formula, space group, theory, result
Cs3LaCl6, Fm-3m, r2SCAN0, net magnetization 0.00 μB/atom
YCdSi, I4/mmm, r²SCAN, E_form -0.55 eV atom⁻¹
Cs2LiVO4, Cmc2_1, r²SCAN, crystallographic density Dx 4.26 g cm⁻³; E_compound − E_competing phases -29 meV atom⁻¹; cohesive energy (E_coh) 4.82 eV atom⁻¹
RbPtTl, P4/nmm, r²SCAN, volume 36.0 A^3/atom